According to HSE, pyroxene-type BiGaO₃ has a calculated least direct gap of 3.17 eV and a calculated band gap with spin-orbit coupling of 2.91 eV. At the r²SCAN+rVV10 level, Cs₂UNp₂S₆ (C2/m) shows a calculated least direct gap of 0.43 eV and a calculated band gap with spin-orbit coupling of 0.23 eV. Experimentally, Al2Te3 (hexagonal, P63mc) has a band gap of 2.3 eV. Experimentally, Al2Te3 (phase not stated) has a band gap of 2.5 eV. According to r²SCAN+rVV10, Al₂Te₃ (R3) has a calculated least direct gap of 1.17 eV and a calculated band gap with spin-orbit coupling of 0.81 eV. According to GW (G₀W₀@HSE06), CrV₂S₄ (C2/m) has a calculated least direct gap of 1.19 eV, a calculated band gap with spin-orbit coupling of 0.99 eV, a quasiparticle weight at valence top of 0.72 and a quasiparticle weight at conduction bottom of 0.72.